[r2SCAN+rVV10] ZnMnIn4Se8 [P-4]: K/μ = 1.99, longitudinal wave speed cL = 3.38 km s⁻¹, transverse elastic wave velocity vt = 1.85 km s⁻¹, average speed of sound = 2.07 km s⁻¹, T_Debye = 205 K, minimal lattice thermal conductivity (k_min) = 0.44 W m⁻¹ K⁻¹
[r2SCAN+rVV10] GaI2 [C2/m]: E_hull = 0.0 meV atom⁻¹, cohesive energy of the solid = 2.48 eV per atom, density ρ = 4.40 g/cm3, formation energy per atom including spin-orbit coupling = -0.486 eV per atom
[r2SCAN shifted to the HSE06 gap] Ge3O4 [Pbam]: refractive index n (λ → ∞) = 2.22, electronic part of the relative permittivity (εel) = 4.91, optical constant n at 589 nm = 2.35, zero-frequency electronic birefringence Δn(0) = 0.305, double refraction for 589 nm light = 0.470, E_onset (direct absorption, α = 1/μm) = 2.62 eV
[r2SCAN+rVV10] C10H23NOZn [P-1]: second-order elastic constant C24 = 0.9 GPa, second-order elastic constant C25 = 0.6 GPa, second-order elastic constant C26 = 0.1 GPa, second-order elastic constant C34 = 0.4 GPa, second-order elastic constant C35 = 1.7 GPa, second-order elastic constant C36 = 0.6 GPa